With r2SCAN+rVV10, we obtain for 27.4PbO–3.9Bi2O3–68.7SiO2 glass (mol%) (remark: a learned potential made the glass) a harmonic heat capacity at 500 K of 0.479 J g⁻¹ K⁻¹ and a harmonic heat capacity at 600 K of 0.504 J g⁻¹ K⁻¹.
Calculations on Cs2AuAlH6 (Cm) with DFT (PBEsol) yield a directional harmonic mean hole mass ⟨1/mh*⟩⁻¹ of 1.063 m0, a shear modulus (VRH average) of 4.50 GPa, a polycrystalline Young's modulus (Hill) of 11.70 GPa, a Poisson's ratio from the Hill-averaged bulk and shear moduli of 0.299 and an isotropic aggregate VP of 1.930 km s⁻¹.
With DFT (r2SCAN), we obtain for Zn4Ga3Al (C2/m) a number of 3p electrons per aluminum atom in filled states of 2.5 and an Al 3p-band center vs. EF (occupied states) of -3.68 eV.
With BEEF-vdW, we obtain for CaBi2HfO6 (R3) ((0001) in-plane biaxial strain of -3.6%, no out-of-plane cell relaxation) an elastic strain energy of 36.45 meV per atom and a direction-averaged in-plane stress σip (positive for tension) of -11.37 GPa.
With DFT (r2SCAN), we obtain for Zn3MoO6 (P-421m) a formation enthalpy of -1.79 eV/atom.
With DFT (r2SCAN), we obtain for the KAg9Al2 (210) surface (I4_1/amd) a work function φ of 3.90 eV.
Calculations on antisite S on the Si sublattice (S_Si) in silicon disulfide (P2_1/c) (defect formation energy minimized over growth conditions) with r2SCAN+rVV10 with HSE06 band edges yield a defect formation energy at mid-gap of 2.07 eV.
With r2SCAN+rVV10, we obtain for TlSe-type thallium indium disulfide a κL along the highest-κ direction at 300 K (r2SCAN, BTE) of 2.07 W/m-K.
Calculations on trigonal Te (10-10) deposited on monoclinic PbTi3O7 (100) with r2SCAN+rVV10 yield a W_sep of 0.29 J/m², a shortest interatomic distance across the interface of 2.80 Å and an interfacial dipole of 0.11 eV.
With DFT (PBEsol), we obtain for InTe (Fm-3m) an electronic DOS in a window of about ±0.2 eV centered on the Fermi energy of 0.451 states/eV per atom and an average vF of 10.31 10⁵ m/s.
With DFT (PBEsol), we obtain for Ca2Ag8ZnHg (P-6m2) a theoretical density of 8.287 g cm⁻³, a mean nearest-neighbour (NN) spacing of 2.817 Å, a length of lattice vector a of 5.569 Å, a c-axis length of 9.019 Å and a mean bond length between the Ca site and its 18 nearest neighbours of 3.461 Å.
Calculations on La2Ni4In3 (Cmce) with DFT (r2SCAN) yield a calculated E_gap of 0.00 eV.
With M08-HX, we obtain for a neutral As vacancy (V_As) (site 1 of 2) in K2As3 (Fmmm) (30 atoms per supercell) a calculated occupied-unoccupied gap of 1.988 eV, a total spin magnetic moment of the cell of 1 Bohr magnetons and a largest local magnetic moment (spin contribution) of 0.184 Bohr magnetons.
With DFT (r2SCAN), we obtain for TaVRu (P4/nmm) a reflectivity at 450 nm of 58 %, a reflectivity at 550 nm of 59 %, a reflectivity at 633 nm of 58 % and a reflectivity at 650 nm of 58 %.
With r2SCAN+U, we obtain for iron(II,III) oxide (R-3) a theoretical density of 3.95 g cm⁻³ and a decomposition energy ΔEd (compound minus competing phases) of 78 meV per atom. Experiment gives Fe3O4 (cubic, Fd-3m) a density of 5180 kg/m³ (293 K).
Calculations on La2NiPtGa4Al8 (I4/mmm) with vdW-DF3-opt1 yield a calculated E_gap of 0.00 eV.